Computed values

When Be2SeTe (I-42d, No. 122) is calculated with SCAN+rVV10, the unit-cell volume (16 atoms) is 313.1 Å³.
We ran r²SCAN on ZnHfSr2 (Pmma, No. 51) and found that its unit-cell volume is 2960 Å³ and its number of formula units Z is 20.